crystal	space group	functional	result
Na4In3AlS8	R-3m, #166	r²SCAN	Al–S nearest-neighbor distance 2.50 angstrom; In–S nearest-neighbor distance 2.62 angstrom; Na–S nearest-neighbor distance 2.84 angstrom
C6H14N4	C2/c	r2SCAN+rVV10	C–H nearest-neighbor distance 1.09 angstrom; C–N nearest-neighbor distance 1.30 angstrom